DFT results

WTa3B3 (R3m, no. 160), +2.25% [0001] uniaxial strain
functional: AM05
DOS near E_F (about ±0.2 eV): 0.424 states/eV per atom

ZnCu2Si2 (C2/m, no. 12), (001)-plane biaxial strain: +2%
functional: HSEsol
remark: doubtful
strain energy: 6.330 meV per atom

Ga2CuNiY (I-4m2, no. 119)
functional: r2SCAN meta-GGA
average net Bader charge per Y atom: 1.75 e
average net Bader charge per Ni atom: -0.58 e
average net Bader charge per Cu atom: -0.45 e
average net Bader charge per Ga atom: -0.36 e

CdZnCsBO3Cl2 (R3, no. 146)
functional: DFT (PBEsol)
K_0: 30 GPa